Simulation summary

We ran HSE06 on Nb3Au (P4/nmm, no. 129) and found that its volume of the conventional unit cell (8 atoms) is 141.5 Å³.
We ran r2SCAN on La3Ni2Si3 (Cmcm) and found that its volume of the conventional unit cell is 701.1 Å³, its number of formula units Z is 4 and its volume per atom is 21.91 Å³.
We ran rev-vdW-DF2 on 1T-palladium diselenide (P-3m1, no. 164) and found that its volume of the conventional unit cell is 59.71 Å³ and its number of formula units Z is 1.
When Hf2Nb5 (I4/mmm, no. 139) is calculated with SevenNet-0 (machine-learned potential), the volume of the conventional unit cell (14 atoms) is 272.1 Å³.
When Sc3AgO (I4/mcm, no. 140) is calculated with r2SCAN, the volume of the conventional unit cell is 337.6 Å³ and the number of atoms in the cell is 20.
We ran HSE06 on Ti4Co7Ni (P2/m, no. 10) and found that its volume of the conventional unit cell is 141.2 Å³ and its number of atoms in the cell is 12.
We ran r2SCAN+U+rVV10 on NaCrPO4 (P21/m) and found that its volume of the conventional unit cell (14 atoms) is 158.5 Å³.
When Na2Ni5Ge4O14 (P-1, no. 2) is calculated with PBE+U, the volume of the conventional unit cell is 317.0 Å³ and the number of atoms in the cell is 25.
We ran r2SCAN on NaPbP2Se6 (R3, no. 146) and found that its volume of the conventional unit cell (hexagonal axes) is 828.9 Å³, its number of atoms in the cell is 30 and its volume per atom is 27.63 Å³.
We ran LDA on RuSi2 (P4/mmm, no. 123) and found that its volume of the conventional unit cell (3 atoms) is 42.15 Å³.
We ran r2SCAN+D3(BJ)+SOC on TiPt2 (I4/mmm, no. 139) and found that its volume of the conventional unit cell (6 atoms) is 91.65 Å³.
We ran r2SCAN on HgCdSi2As4 (P2221) and found that its volume of the conventional unit cell is 383.7 Å³ and its number of formula units Z is 2.
We ran MACE-MPA-0 (machine-learned potential) on Ba3In2Bi2Sb2 (Cm, no. 8) and found that its volume of the conventional unit cell is 686.6 Å³ and its number of atoms in the cell is 18.
We ran r2SCAN on HfMn2 (P63/mmc, no. 194) and found that its volume of the conventional unit cell (Z = 8) is 379.2 Å³ and its volume per atom is 15.80 Å³.
We ran PBE+D3(BJ) on ScSbSe2Te2 (P-6m2, no. 187) and found that its volume of the conventional unit cell (Z = 1) is 160.2 Å³.
We ran r2SCAN on Ti3VO6 (R-3, no. 148) and found that its volume of the conventional unit cell (hexagonal axes) is 618.0 Å³ and its number of atoms in the cell is 60.